First-principles data

## PdAsO4·H2O [C2/c]
r2SCAN meta-GGA results
energy above the ground-state hull: 10 meV per atom
atomization energy per atom: 3.83 eV per atom
density ρ: 4.50 g cm⁻³

## a-La0.5Hf0.4Bi0.1Ox
r2SCAN meta-GGA results
remark: a learned potential made the glass
static relative permittivity: 22.6